Computed values

## Zr2Co3Ni (R-3m)
r2SCAN+rVV10 results
unit-cell volume (hexagonal axes): 239.5 Å³
number of atoms in the cell: 18

## FeTi (Pm-3m)
GGA-PBE results
unit-cell volume: 25.84 Å³
number of atoms in the cell: 2
volume per atom: 12.92 Å³